Computed values

Formula; Symmetry; Theory; Total magnetic moment per formula unit [μ_B]
NiPtAu; I4mm; DFT-r2SCAN; 0.00